Simulation summary

formula; space group; functional; result
MnNi7; #187; MACE-MPA-0 (machine-learned potential); "conventional cell volume 88.98 Å³; number of formula units Z 1; volume per atom 11.12 Å³"
ZrWHf2N4; P-3m1; DFT-PBE; "conventional cell volume 93.51 Å³; number of formula units Z 1"
BaS6; #15; DFT-PBEsol; conventional cell volume (Z = 4) 716.0 Å³
AlCdInS4; #82; DFT-PBEsol; "conventional cell volume 329.1 Å³; number of formula units Z 2; volume per atom 23.50 Å³"
Hg2O8Te2W; #2; hybrid DFT (HSE06); conventional cell volume (26 atoms) 532.2 Å³
Sc2IrZn; Fm-3m; DFT (r2SCAN); "conventional cell volume 277.2 Å³; number of formula units Z 4; volume per atom 17.33 Å³"
Mg2PtSrZn; #107; DFT (r2SCAN); conventional cell volume (10 atoms) 228.5 Å³
Hf2InZn; #123; PET-OMAD-S (machine-learned potential); conventional cell volume (4 atoms) 76.48 Å³